Simulation summary

Q: What does r2SCAN+rVV10 give for Ba2PdS3 (Immm)?
A: The absorption of a small sphere in water (400 to 700 nm) is 6.5 μm²/μm³ and the absorption of a small sphere in water (700 to 1350 nm) is 6.1 μm²/μm³.

Q: What does DFT (r2SCAN) give for intermetallic CaY₂Cu₄Ga₂ (C2/m)?
A: The absorption of a small sphere in water (400 to 700 nm) is 30 μm²/μm³ and the absorption of a small sphere in water (700 to 1350 nm) is 4.3 μm²/μm³.